DFT results

Bi2 Mg1 O6 [P-42<sub>1</sub>m, #113] by SOGGA → total-energy difference E − E(ordered P42/mnm) 100.5 meV/atom